Computed values

With r²SCAN+rVV10, we obtain for neutral H in an interstitial position in cryolite-type trisodium hexafluoroferrate (40-atom cell) a total spin moment m_s of the cell of 19 Bohr magnetons and a largest atomic spin magnetic moment of 4.115 Bohr magnetons. With DFT-r2SCAN, we obtain for a neutral Ca vacancy in Ca3Y3AgS8 (R-3m) (30-atom cell) a total spin moment m_s of the cell of 2 Bohr magnetons and a largest atomic spin magnetic moment of 0.247 Bohr magnetons. With DFT-r2SCAN, we obtain for a Pt substitutional on Ni (site 4 of 5) in Ru2Co3Ni5 (P3m1) (20% Pt) (remark: doubtful: the cells may be in different spin or electronic states, so their differences needn't come from the stated change) a total spin moment m_s of the cell of 9.117 Bohr magnetons. Calculations on a Br substitutional on O in zircon-type gadolinium orthovanadate (1 in 24) with DFT-r2SCAN yield a total spin moment m_s of the cell of 43 Bohr magnetons and a largest atomic spin magnetic moment of 6.940 Bohr magnetons. With v2-sregTM, we obtain for a Pb substitutional on In (next to 3 As and 1 Sb) in ordered In0.25Al0.75As0.125Sb0.875 (P3m1) (1 in 6) (remark: doubtful: the moment doesn't fit the electron count, so bands are partly filled on this k-mesh) a total spin moment m_s of the cell of 0.684 Bohr magnetons and a largest atomic spin magnetic moment of 0.021 Bohr magnetons. With SOGGA, we obtain for a Si substitutional on P in BaMnP2S8 (P-3) (1 in 6) (remark: doubtful: the moment doesn't fit the electron count, so bands are partly filled on this k-mesh) a total spin moment m_s of the cell of 8.288 Bohr magnetons and a largest atomic spin magnetic moment of 2.798 Bohr magnetons. With DFT (LDA), we obtain for a P substitutional on Te in ordered In0.5Ga0.5S0.5Te0.5 (P-6m2) (1 in 8) (remark: doubtful) a total spin moment m_s of the cell of 0.001 Bohr magnetons and a largest atomic spin magnetic moment of 0.000 Bohr magnetons. Calculations on a neutral Ga vacancy (next to 4 As) in In3Ga4P4As3 (R3m) (42-atom cell) with DFT-PBEsol (remark: doubtful: the moment doesn't fit the electron count, so bands are partly filled on this k-mesh) yield a total spin moment m_s of the cell of 0.555 Bohr magnetons and a largest atomic spin magnetic moment of 0.046 Bohr magnetons. Calculations on a neutral C vacancy in K2MgC2O6 (R-3m) (44-atom cell) with DFT-PBEsol yield a total spin moment m_s of the cell of 4 Bohr magnetons and a largest atomic spin magnetic moment of 1.159 Bohr magnetons. With r²SCAN+D3(BJ), we obtain for a Sn substitutional on In (site 6 of 6) in In6Te2Se3S (P3m1) (1 in 18) (remark: doubtful) a total spin moment m_s of the cell of 0.375 Bohr magnetons and a largest atomic spin magnetic moment of 0.059 Bohr magnetons. Calculations on neutral antisite Ti on the Sc sublattice (site 2 of 4) in ordered Sc2Hf0.5Ti0.5O5 (Cm) (48-atom cell) with BEEF-vdW yield a total spin moment m_s of the cell of 0.998 Bohr magnetons and a largest atomic spin magnetic moment of 0.502 Bohr magnetons. With DFT-PBEsol, we obtain for Mn substituting for Cd in chalcopyrite CdSnP2 (I-42d) (1 in 8) a total spin moment m_s of the cell of 5 Bohr magnetons and a largest atomic spin magnetic moment of 3.909 Bohr magnetons. With mBEEF, we obtain for O substituting for Cl (2-fold site) in KMnCl3 (I4/mcm) (1 in 24) a total spin moment m_s of the cell of 1 Bohr magnetons and a largest atomic spin magnetic moment of 4.537 Bohr magnetons. With DFT-PBEsol, we obtain for a Tl substitutional on Hg in MgHgZnSe3 (P3m1) (1 in 4) (remark: doubtful: the moment doesn't fit the electron count, so bands are partly filled on this k-mesh) a total spin moment m_s of the cell of 0.556 Bohr magnetons and a largest atomic spin magnetic moment of 0.096 Bohr magnetons. Calculations on a neutral Ti vacancy (site 1 of 2) in Ti3FePd12 (P-6m2) (48-atom cell) with MS0 (remark: doubtful) yield a total spin moment m_s of the cell of 14.48 Bohr magnetons. With PBEsol+D3(BJ), we obtain for a Cl substitutional on Se in Cu2HgSnS2Se2 (Fmm2) (12.5% Cl) (remark: doubtful: the moment doesn't fit the electron count, so bands are partly filled on this k-mesh) a total spin moment m_s of the cell of 0.898 Bohr magnetons and a largest atomic spin magnetic moment of 0.196 Bohr magnetons. With r²SCAN+rVV10, we obtain for a Pb substitutional on vanadium (site 1 of 2) in Cs2NaVF6 (R-3m) (1 in 4) a total spin moment m_s of the cell of 5 Bohr magnetons and a largest atomic spin magnetic moment of 1.600 Bohr magnetons. Calculations on a Te substitutional on Zn in chalcopyrite zinc tin diarsenide (1 in 8) with PBEsol+U (remark: doubtful) yield a total spin moment m_s of the cell of 0.369 Bohr magnetons and a largest atomic spin magnetic moment of 0.068 Bohr magnetons. Calculations on a Te substitutional on Br (3-fold site) in Li2CaBr4 (C2/m) (1 in 20) with DFT-r2SCAN yield a total spin moment m_s of the cell of 1 Bohr magnetons and a largest atomic spin magnetic moment of 0.499 Bohr magnetons. With DFT (LDA), we obtain for a neutral Zr vacancy (site 2 of 2) in Zr2TiGeO8 (Cmm2) (24-atom cell) a total spin moment m_s of the cell of 4 Bohr magnetons and a largest atomic spin magnetic moment of 0.887 Bohr magnetons. Calculations on a neutral Se vacancy (site 7 of 8) in Sn4PtS2Se8 (P3m1) (45-atom cell) with rVV10 (remark: doubtful) yield a total spin moment m_s of the cell of 0.306 Bohr magnetons and a largest atomic spin magnetic moment of 0.034 Bohr magnetons. With r²SCAN+rVV10, we obtain for an Al substitutional on Ni in Sr3NiIrO6 (R-3c) (1 in 4) a total spin moment m_s of the cell of 9 Bohr magnetons and a largest atomic spin magnetic moment of 1.656 Bohr magnetons. With BLYP, we obtain for a Sc substitutional on Ti in Hf2TiSiC4 (P3m1) (1 in 4) (remark: doubtful) a total spin moment m_s of the cell of 0.009 Bohr magnetons and a largest atomic spin magnetic moment of 0.001 Bohr magnetons. With DFT-HSE06, we obtain for Re substituting for Ti in 1T-TiSe2 (P-3m1) (11.1% Re) (remark: doubtful) a total spin moment m_s of the cell of 2.825 Bohr magnetons and a largest atomic spin magnetic moment of 1.909 Bohr magnetons.